Al7Ag4Ba3 in C2/m, no. 12; r²SCAN; energy above hull: 96 meV/atom; cohesive energy: 3.26 eV/atom; states at Fermi level: 0.39 per eV per atom; unenhanced Sommerfeld coefficient: 12.7 mJ/(mol K²); density: 4.96 g/cm³
Ti5As3N in P63/mcm, no. 193; r²SCAN; energy above hull: 41 meV/atom; cohesive energy: 5.30 eV/atom; states at Fermi level: 0.73 per eV per atom; unenhanced Sommerfeld coefficient: 15.48 mJ/(mol K²); density: 6.27 g/cm³
ScZr5CuTe2 in Amm2, element: Te; r2SCAN+rVV10, harmonic; ratio of the lowest phonon gap's upper edge to its lower (1 if there is no gap) by r2SCAN: 1; zero-point energy by r2SCAN: 28.8 meV per atom; vibrational entropy at 298 K by r2SCAN: 307.8 J/(mol K); mean frequency of Te's vibrations by r2SCAN: 136 cm⁻¹; mean force constant of Te by r2SCAN: 154 N/m; root-mean-square displacement of Te along one axis at 0 K by r2SCAN: 0.0332 Å
Sr3Ca2Mg4 in P-3m1; r²SCAN; energy above hull: 72 meV/atom; cohesive energy: 1.84 eV/atom; states at Fermi level: 0.91 per eV per atom; unenhanced Sommerfeld coefficient: 19.44 mJ/(mol K²); density: 2.23 g/cm³
MnTa2Te6 in C2/m; r2SCAN+rVV10; energy above hull: 21 meV/atom; cohesive energy: 4.31 eV/atom; states at Fermi level: 0.41 per eV per atom; unenhanced Sommerfeld coefficient: 8.64 mJ/(mol K²); density: 8.17 g/cm³; formation energy with spin-orbit coupling: -0.405 eV/atom
Zn5NbZr6 in Immm, no. 71; r²SCAN; energy above hull: 24 meV/atom; cohesive energy: 4.24 eV/atom; states at Fermi level: 0.88 per eV per atom; unenhanced Sommerfeld coefficient: 24.8 mJ/(mol K²); density: 7.13 g/cm³
Ti2Ni2Sn in Cmmm; r²SCAN; energy above hull: 102 meV/atom; cohesive energy: 4.79 eV/atom; states at Fermi level: 0.55 per eV per atom; unenhanced Sommerfeld coefficient: 6.55 mJ/(mol K²); density: 7.19 g/cm³; formation energy with spin-orbit coupling: -0.407 eV/atom
NaTl2RhF6 in Fm-3m; r²SCAN; isochoric heat capacity (50 K): 83 J/(mol K); isochoric heat capacity (100 K): 142 J/(mol K); isochoric heat capacity (200 K): 197 J/(mol K); isochoric heat capacity (298 K): 221 J/(mol K); isochoric heat capacity (600 K): 241 J/(mol K); isochoric heat capacity (1000 K): 246 J/(mol K)
AlB2-type CrB2 in P6/mmm, +2.25% shear strain between [1-100] and [11-20]; PBEsol+DMFT; electronic heat capacity coefficient γ: 18.243 mJ/(mol K²); vs measured: unstrained CrB2 (P6/mmm): Sommerfeld coefficient 13.59 mJ/(mol K²)
Au3Ni in P63/mmc; PBEsol+DMFT; electronic heat capacity coefficient γ: 11.036 mJ/(mol K²)
Cd11Ba in I41/amd, no. 141; r²SCAN; energy above hull: 0.0 meV/atom; cohesive energy: 1.35 eV/atom; states at Fermi level: 0.20 per eV per atom; unenhanced Sommerfeld coefficient: 5.8 mJ/(mol K²); density: 8.09 g/cm³; vs measured: density 8.2 g/cm³ (Cd11Ba type, directly measured)
CaRuO4 in Pbcn; r²SCAN; isochoric heat capacity (50 K): 19.2 J/(mol K); isochoric heat capacity (100 K): 50.4 J/(mol K); isochoric heat capacity (200 K): 91.8 J/(mol K); isochoric heat capacity (298 K): 114.0 J/(mol K); isochoric heat capacity (600 K): 138.0 J/(mol K); isochoric heat capacity (1000 K): 145.2 J/(mol K)
BaMn2P4O14 in P-1, no. 2; r2SCAN+U; vibrational entropy (50 K): 25 J/(mol K); vibrational entropy (100 K): 88 J/(mol K); vibrational entropy (200 K): 225 J/(mol K); vibrational entropy (298 K): 344 J/(mol K); vibrational entropy (600 K): 622 J/(mol K); vibrational entropy (1000 K): 865 J/(mol K)
Pd12FeHf3 in P4/mmm, no. 123; r²SCAN; energy above hull: 0.0 meV/atom; cohesive energy: 5.27 eV/atom; states at Fermi level: 0.10 per eV per atom; unenhanced Sommerfeld coefficient: 3.7 mJ/(mol K²); density: 12.55 g/cm³; formation energy with spin-orbit coupling: -0.709 eV/atom
CsCu2PuCl8 in P-3m1; r2SCAN+rVV10; energy above hull: 163 meV/atom; cohesive energy: 3.43 eV/atom; states at Fermi level: 0.72 per eV per atom; unenhanced Sommerfeld coefficient: 20.3 mJ/(mol K²); density: 3.45 g/cm³; formation energy with spin-orbit coupling: -1.505 eV/atom
GaRbPH in P3m1, no. 156; r²SCAN; vibrational entropy (50 K): 18.4 J/(mol K); vibrational entropy (100 K): 45.6 J/(mol K); vibrational entropy (200 K): 85.6 J/(mol K); vibrational entropy (298 K): 114.4 J/(mol K); vibrational entropy (600 K): 172.0 J/(mol K); vibrational entropy (1000 K): 219.2 J/(mol K)